DFT results

Calculations on rhombohedral PdCaF6 (R-3, no. 148) with DFT-r2SCAN yield an electron effective mass for density of states calculations of 16 m_0, an effective conduction band density of states (300 K) of 1.5e+21 cm^-3, an energy separation to the next conduction band of 0.00 eV, an effective hole mass of 7.0 m_0, an effective hole mass for density of states calculations of 22 m_0 and an effective valence band density of states (300 K) of 2.6e+21 cm^-3.